{"compound": "sphalerite zinc telluride", "method": "rMS-RPBEl", "unit cell volume [Å³]": 233.3, "number of atoms in the cell": 8}
{"compound": "rock-salt europium selenide", "space_group": "Fm-3m, No. 225", "method": "vdW-DF3-opt2", "unit cell volume (Z = 4) [Å³]": 219.2}
{"compound": "ordered Sc₀.₅Al₀.₅N", "space_group": "P-6m2, No. 187", "method": "DFT (PBEsol)", "unit cell volume [Å³]": 46.40, "number of atoms in the cell": 4, "volume per atom [Å³]": 11.60}
{"compound": "Tb₂W₂Si₂C", "space_group": "C2/m, No. 12", "method": "DFT (r2SCAN)", "volume of the conventional unit cell [Å³]": 246.7, "number of formula units Z": 2, "volume per atom [Å³]": 17.62}
{"compound": "ordered Hf₀.₅Ti₀.₅O₂", "space_group": "P-4m2, No. 115", "method": "MACE-MPA-0+D3(BJ) (machine-learned potential)", "unit cell volume (6 atoms) [Å³]": 62.61}
{"compound": "Zr₃Co₃Ge₂P", "space_group": "P-62m, No. 189", "method": "DFT (r2SCAN)", "unit cell volume [Å³]": 136.5, "number of formula units Z": 1}
{"compound": "ordered Sn₀.₅Si₀.₃Ge₀.₂", "space_group": "R3m, No. 160", "method": "DFT (PBEsol)", "cell volume (hexagonal axes, 30 atoms) [Å³]": 827.1}
{"compound": "BaXeF₈", "space_group": "I-4, No. 82", "method": "DFT (r2SCAN)", "unit-cell volume [Å³]": 355.4, "number of formula units Z": 2, "volume per atom [Å³]": 17.77}
{"compound": "ordered CdS₀.₅Te₀.₅", "space_group": "P-4m2, No. 115", "method": "DFT (PBEsol)", "cell volume [Å³]": 117.0, "number of atoms in the cell": 4}
{"compound": "Ni₃Au", "space_group": "Fm-3m, No. 225", "method": "DFT (PBE)", "cell volume V [Å³]": 204.2, "number of formula units Z": 4, "volume per atom [Å³]": 12.76}
{"compound": "In₂GaSn₃", "space_group": "C2/m, No. 12", "method": "DFT (r2SCAN)", "unit cell volume [Å³]": 637.9, "number of atoms in the cell": 24}
{"compound": "Yb₃SnN", "space_group": "Pm-3m, No. 221", "method": "DFT (r2SCAN)", "unit-cell volume [Å³]": 109.0, "number of formula units Z": 1}
{"compound": "BaLaS2F", "space_group": "P4/nmm", "method": "optPBE-vdW", "conventional cell volume (Z = 2) [Å³]": 264.2, "volume per atom [Å³]": 26.42}
{"compound": "VIrSi", "space_group": "F-43m, No. 216", "method": "hybrid DFT (HSE06)", "conventional cell volume (Z = 4) [Å³]": 184.6, "volume per atom [Å³]": 15.38}
{"compound": "Mo₂S₃Se", "space_group": "P2₁/m, No. 11", "method": "r²SCAN+D3(BJ)", "volume of the unit cell [Å³]": 222.6, "number of formula units Z": 2, "volume per atom [Å³]": 18.55}
{"compound": "KPaOF₄", "space_group": "C2/m, No. 12", "method": "r²SCAN+rVV10", "cell volume (Z = 4) [Å³]": 467.6, "volume per atom [Å³]": 16.70}